Computed values

r2SCAN+rVV10 gives AlMnSr2Te5 (Cmc21) a principal component of the electric field gradient at the manganese site of 1.46 ×10²¹ V/m², a Mn-site field-gradient asymmetry parameter of 0.15, a magnitude of CQ(Mn) of 11.6 MHz, a highest pure quadrupole resonance frequency of manganese of 3.48 MHz, a principal component of the electric field gradient at the aluminum site of -0.93 ×10²¹ V/m² and an Al-site field-gradient asymmetry parameter of 0.71.
r2SCAN gives Ti3Zn8Zr (P3m1) an average Zr Bader charge of 1.23 e, an average Ti Bader charge of 1.07 e and an average Zn Bader charge of -0.56 e.